DFT results

r2SCAN+rVV10 with HSE06 band edges gives Pm-3n Nb3Sn(110) on Pnma GdAlO3(001) (remark: this method failed a lab check: a barrier's change between two metals on one substrate; 4f levels left out) an n-type barrier height of 2.64 eV and a p-type barrier height of 4.19 eV. r2SCAN with hybrid band edges gives the a-Ca0.9B0.1O1.05/GaN insulator-semiconductor interface (remark: a learned potential made the glass; this method failed a lab check: barrier for electrons) a conduction band offset (Ca0.9B0.1O1.05 minus GaN) of 1.50 eV. r2SCAN+rVV10 with HSE06 band edges gives Fddd TiSi2(111) on P42/mnm SnO2(100), fit 2 (remark: this method failed a lab check: a barrier's change between two metals on one substrate) an n-type barrier height of -0.268 eV and a p-type barrier height of 3.12 eV. r2SCAN+rVV10 with HSE06 band edges gives trigonal HfS2(0001) with a TiSi2(001) (Fddd) overlayer (remark: this method failed a lab check: a barrier's change between two metals on one substrate) an n-type barrier height of 0.23 eV and a p-type barrier height of 1.62 eV. Measurements on In on SiC (6H) find a Schottky barrier for electrons of 0.84 eV (300 K, n-type, I-V). r2SCAN with HSE06 band edges gives an In/4H-SiC(000-1) Schottky contact (remark: this method failed its lab check) an n-type barrier height of 2.57 eV and a p-type barrier height of 0.57 eV. r2SCAN+rVV10 with HSE06 band edges predicts that tetragonal CdSnP2(101) with a trigonal SiTe2(0001) overlayer (remark: this method failed a lab check: a barrier's change between two metals on one substrate) has an n-type barrier height of 0.894 eV and a p-type barrier height of 0.305 eV. r2SCAN with HSE06 band edges gives Ni2B on diamond(001) (remark: this method failed its lab check) an n-type barrier height of 4.59 eV and a p-type barrier height of 0.70 eV. r2SCAN with HSE06 band edges predicts that an AuGa2/InAlAs2(001) Schottky contact (remark: this method failed a lab check: a barrier's change between two contacts on one III–V crystal; this method failed a lab check: a barrier's change between two nitrides or other such compounds on Si or Ge) has an n-type barrier height of 0.69 eV and a p-type barrier height of 0.67 eV. r2SCAN with hybrid band edges gives amorphous Tb0.8La0.2O1.5 on GaN (remark: a learned potential made the glass; this method failed a lab check: barrier for electrons; 4f levels left out) a conduction band offset (Tb0.8La0.2O1.5 minus GaN) of 1.462 eV. r2SCAN+rVV10 with HSE06 band edges predicts that I41/amd Sn(100) on P-6m2 GaSe(0001) (remark: this method failed a lab check: a barrier's change between two metals on one substrate) has an n-type barrier height of 0.56 eV and a p-type barrier height of 1.22 eV. r2SCAN with HSE06 band edges predicts that a Ni2Si/InGaP2(001) Schottky contact (remark: this method failed a lab check: a barrier's change between two contacts on one III–V crystal; this method failed a lab check: a barrier's change between two nitrides or other such compounds on Si or Ge) has an n-type barrier height of 0.948 eV and a p-type barrier height of 0.785 eV. r2SCAN with HSE06 band edges gives a La5Si3/Ga2AsSb(001) Schottky contact (remark: this method failed its lab check) an n-type barrier height of -0.10 eV and a p-type barrier height of 0.51 eV. r2SCAN+rVV10 with HSE06 band edges gives orthorhombic SrCO3(100) with a cubic BaMoO3(111) overlayer (remark: this method failed a lab check: a barrier's change between two metals on one substrate) an n-type barrier height of 1.33 eV and a p-type barrier height of 5.07 eV. r2SCAN with HSE06 band edges predicts that Tl on AlP(001) (remark: this method failed a lab check: a barrier's change between two contacts on one III–V crystal; this method failed a lab check: a barrier's change between two nitrides or other such compounds on Si or Ge) has an n-type barrier height of 0.996 eV and a p-type barrier height of 1.26 eV. r2SCAN+rVV10 with HSE06 band edges predicts that monoclinic HgCdO2(100) with a monoclinic MoTe2(001) overlayer (remark: this method failed a lab check: a barrier's change between two metals on one substrate) has an n-type barrier height of 0.28 eV and a p-type barrier height of 1.58 eV. r2SCAN+rVV10 with HSE06 band edges predicts that Ir(001) on SrF2(111) (fluorite structure) has an n-type barrier height of 4.26 eV. r2SCAN+rVV10 with HSE06 band edges gives tetragonal CuAlTe2(110) with a cubic Ni3Si(110) overlayer (remark: this method failed a lab check: a barrier's change between two metals on one substrate) an n-type barrier height of 1.29 eV and a p-type barrier height of 0.82 eV. r2SCAN+rVV10 with HSE06 band edges predicts that Fm-3m Pd(111) on Cmc21 K2Se3(110), fit 2 (remark: this method failed a lab check: a barrier's change between two metals on one substrate) has an n-type barrier height of 1.00 eV and a p-type barrier height of 0.479 eV. r2SCAN+rVV10 with HSE06 band edges gives tetragonal ThOTe(001) with a tetragonal NbRu(111) overlayer (remark: this method failed a lab check: a barrier's change between two metals on one substrate) an n-type barrier height of -0.14 eV and a p-type barrier height of 0.68 eV. r2SCAN with HSE06 band edges predicts that NiAl on In2AsP(001) (remark: this method failed a lab check: a barrier's change between two contacts on one III–V crystal; this method failed a lab check: a barrier's change between two nitrides or other such compounds on Si or Ge) has an n-type barrier height of -0.08 eV and a p-type barrier height of 0.83 eV. r2SCAN with HSE06 band edges predicts that a ZrIr3/SiGe(110) Schottky contact (remark: this method failed its lab check) has an n-type barrier height of 0.60 eV and a p-type barrier height of 0.44 eV. r2SCAN+rVV10 with HSE06 band edges predicts that cubic Ca3SnO(110) with a cubic Cu(110) overlayer (remark: this method failed a lab check: a barrier's change between two metals on one substrate) has an n-type barrier height of 0.628 eV and a p-type barrier height of -0.387 eV. r2SCAN+rVV10 with HSE06 band edges predicts that Cmcm ZrSi2(010) on I-42m Cu2ZnGeS4(001) (remark: this method failed a lab check: a barrier's change between two metals on one substrate) has an n-type barrier height of 0.494 eV and a p-type barrier height of 1.17 eV. r2SCAN+rVV10 with HSE06 band edges predicts that P4/mmm CoPt(101) on Fm-3m Mg2Sn(111) (remark: this method failed a lab check: a barrier's change between two metals on one substrate) has an n-type barrier height of 0.04 eV and a p-type barrier height of 0.00 eV. r2SCAN with HSE06 band edges gives a ScCu/AlGaN2(10-10) Schottky contact (remark: this method failed its lab check) an n-type barrier height of 1.11 eV and a p-type barrier height of 3.08 eV. r2SCAN+rVV10 with HSE06 band edges predicts that orthorhombic Ca3AsN(110) with a trigonal HfTe2(0001) overlayer (remark: this method failed a lab check: a barrier's change between two metals on one substrate) has an n-type barrier height of 1.59 eV and a p-type barrier height of 0.04 eV. r2SCAN with HSE06 band edges predicts that PtGa2 on 4H-SiC(000-1) (remark: this method failed its lab check) has an n-type barrier height of 1.32 eV and a p-type barrier height of 1.82 eV. r2SCAN+rVV10 with HSE06 band edges predicts that cubic BaO(100) with a cubic YZn(100) overlayer (remark: this method failed a lab check: a barrier's change between two metals on one substrate) has an n-type barrier height of 0.397 eV and a p-type barrier height of 2.83 eV. r2SCAN+rVV10 with HSE06 band edges gives cubic ZnS(110) with a rhombohedral B13C2(01-12) overlayer (remark: this method failed a lab check: a barrier's change between two metals on one substrate) an n-type barrier height of 2.06 eV and a p-type barrier height of 1.35 eV. r2SCAN+rVV10 with HSE06 band edges gives P63/mmc Ti3Al(0001) on I41/amd BaCu2O2(100) (remark: this method failed a lab check: a barrier's change between two metals on one substrate) an n-type barrier height of 0.30 eV and a p-type barrier height of 2.28 eV. r2SCAN+rVV10 with HSE06 band edges predicts that trigonal GeO2(10-11) with a hexagonal Ti2AlN(0001) overlayer (remark: this method failed a lab check: a barrier's change between two metals on one substrate) has an n-type barrier height of 0.23 eV and a p-type barrier height of 5.21 eV. r2SCAN+rVV10 with HSE06 band edges gives orthorhombic BaSiO3(001) with a rhombohedral LaCuO3(01-12) overlayer (remark: this method failed a lab check: a barrier's change between two metals on one substrate) an n-type barrier height of 4.88 eV and a p-type barrier height of 1.58 eV.